DFT (r2SCAN) gives Sn3ZnTi5 in P63/mcm a volume of the unit cell (18 atoms) of 324.2 Å³.
rVV10 predicts that Pb3SeO6 in Cmcm has a volume of the unit cell (Z = 4) of 781.8 Å³.